Simulation summary

Task: estimate the r²SCAN+U result for α-HMnO2.
Answer: 44 component of the elastic stiffness tensor in Voigt notation 43.2 GPa, 55 component of the elastic stiffness tensor in Voigt notation 52.6 GPa and 66 component of the elastic stiffness tensor in Voigt notation 51.8 GPa

Task: estimate the r²SCAN+rVV10 result for C4O4Ru in Ibam, no. 72 (remark: elastically unstable).
Answer: 44 component of the elastic stiffness tensor in Voigt notation 2.1 GPa, 55 component of the elastic stiffness tensor in Voigt notation 3.5 GPa and 66 component of the elastic stiffness tensor in Voigt notation -0.7 GPa

Task: estimate the r²SCAN+rVV10 result for C7H2BrF4NO in P-1.
Answer: 11 component of the elastic stiffness tensor in Voigt notation 19.1 GPa, 12 component of the elastic stiffness tensor in Voigt notation 12.5 GPa, 13 component of the elastic stiffness tensor in Voigt notation 15.7 GPa, 22 component of the elastic stiffness tensor in Voigt notation 28.1 GPa, 23 component of the elastic stiffness tensor in Voigt notation 9.2 GPa and 33 component of the elastic stiffness tensor in Voigt notation 42.3 GPa

Q: What does DFT (r2SCAN) give for MgPt3Zn2 in P4/mmm, no. 123?
A: The 11 component of the elastic stiffness tensor in Voigt notation is 294 GPa, the 12 component of the elastic stiffness tensor in Voigt notation is 88.2 GPa, the 13 component of the elastic stiffness tensor in Voigt notation is 148 GPa, the 33 component of the elastic stiffness tensor in Voigt notation is 213 GPa, the 44 component of the elastic stiffness tensor in Voigt notation is 88.4 GPa and the 66 component of the elastic stiffness tensor in Voigt notation is 64.8 GPa.

Task: estimate the DFT (r2SCAN) result for AlMg2Rh4Si in P4/mmm, no. 123.
Answer: 11 component of the elastic stiffness tensor in Voigt notation 323 GPa, 12 component of the elastic stiffness tensor in Voigt notation 126 GPa, 13 component of the elastic stiffness tensor in Voigt notation 112 GPa, 33 component of the elastic stiffness tensor in Voigt notation 332 GPa, 44 component of the elastic stiffness tensor in Voigt notation 95.9 GPa and 66 component of the elastic stiffness tensor in Voigt notation 113 GPa

Q: What does DFT (r2SCAN) give for As4HfPd4TiZr in Pm, no. 6?
A: The 44 component of the elastic stiffness tensor in Voigt notation is 58.2 GPa, the 55 component of the elastic stiffness tensor in Voigt notation is 52.9 GPa, the 66 component of the elastic stiffness tensor in Voigt notation is 69.0 GPa, the 15 component of the elastic stiffness tensor in Voigt notation is 4.3 GPa, the 25 component of the elastic stiffness tensor in Voigt notation is -1.7 GPa and the 35 component of the elastic stiffness tensor in Voigt notation is 5.9 GPa.

Task: estimate the r²SCAN+rVV10 result for ordered BaTe0.75S0.25 in P2/c, no. 13.
Answer: 11 component of the elastic stiffness tensor in Voigt notation 60.6 GPa, 12 component of the elastic stiffness tensor in Voigt notation 18.4 GPa, 13 component of the elastic stiffness tensor in Voigt notation 26.2 GPa, 22 component of the elastic stiffness tensor in Voigt notation 60.3 GPa, 23 component of the elastic stiffness tensor in Voigt notation 26.2 GPa and 33 component of the elastic stiffness tensor in Voigt notation 52.4 GPa

Task: estimate the DFT (r2SCAN) result for Hg2CdO2(SeO4) in P-1.
Answer: 45 component of the elastic stiffness tensor in Voigt notation 1.6 GPa, 46 component of the elastic stiffness tensor in Voigt notation -3.4 GPa and 56 component of the elastic stiffness tensor in Voigt notation -1.6 GPa